## Pd₅Al [No. 59]
DFT-HSE06 results
N(E) within ~0.4 eV of E_F: 0.578 states/eV per atom

## ordered Mo₀.₂₅W₀.₇₅Pt₂ [No. 71]
DFT-r2SCAN results
N(E) within ~0.4 eV of E_F: 0.705 states/eV per atom
mixing enthalpy with respect to P6/mmm MoPt₂ and P6/mmm WPt₂: -0.674 meV/atom

## PbGe₃Te₁₂ [No. 139]
DFT-r2SCAN results
N(E) within ~0.4 eV of E_F: 0.392 states/eV per atom

## SmBi₂O₄Br [No. 123], Br_Bi⁰ center, supercell of 32 atoms
DFT-PBEsol results
N(E) within ~0.4 eV of E_F: 0.693 states/eV per atom
spin polarisation near the Fermi level: 100 %
net spin magnetization integrated over the cell: 20 μ_B
highest spin moment of any atom: 4.966 μ_B

## MnFePd₄Al₈ [No. 10]
DFT-PBEsol results
N(E) within ~0.4 eV of E_F: 0.482 states/eV per atom
spin polarisation near the Fermi level: -37.17 %
highest spin moment of any atom: 2.031 μ_B
mixing enthalpy with respect to R3̄m MnPd₂Al₄ and R3̄m FePd₂Al₄: 1.999 meV/atom

## CsUAuTe3 [Cmcm]
TM results
N(E) within ~0.4 eV of E_F: 0.495 states/eV per atom
spin polarisation near the Fermi level: 97.00 %
highest spin moment of any atom: 2.173 μ_B

## Th₂CuAgAsPO₂ [No. 25], 1/1 superlattice
DFT-r2SCAN results
N(E) within ~0.4 eV of E_F: 0.030 states/eV per atom

## Fe₆Co₂MnNi [No. 99], P4mm chemical order, 0% hetero-pairs
DFT-r2SCAN results
N(E) within ~0.4 eV of E_F: 0.541 states/eV per atom
spin polarisation near the Fermi level: -48.85 %
highest spin moment of any atom: 3.399 μ_B

## orthorhombic RuB₂, Ga_Ru center, 1 out of 8
DFT-r2SCAN results
N(E) within ~0.4 eV of E_F: 0.257 states/eV per atom

## MgZr₄N₅ [No. 87], V_Zr⁰ center, supercell of 30 atoms
DFT-r2SCAN results
N(E) within ~0.4 eV of E_F: 0.179 states/eV per atom

## FePO [No. 14]
DFT-PBEsol results
N(E) within ~0.4 eV of E_F: 0.643 states/eV per atom
spin polarisation near the Fermi level: -74.54 %
highest spin moment of any atom: 0.984 μ_B

## RhPd₂Cu₅ [No. 139], Rh_Pd⁰ center, supercell of 32 atoms
r2SCAN+SOC results
N(E) within ~0.4 eV of E_F: 0.902 states/eV per atom

## NbPt₁₂Zn₃ [No. 123], Au_Pt center (site 1 of 5), 1 out of 24
DFT-PBEsol results
N(E) within ~0.4 eV of E_F: 0.639 states/eV per atom

## TaNb₂Ge₆ [No. 21], Zr_Ta center, 1 out of 4
optPBE-vdW results
N(E) within ~0.4 eV of E_F: 0.341 states/eV per atom

## Sr₃PdGa₃ [No. 2]
GAM results
N(E) within ~0.4 eV of E_F: 0.753 states/eV per atom

## Sr3Ca5 [Cmmm]
DFT-PBEsol results
N(E) within ~0.4 eV of E_F: 1.269 states/eV per atom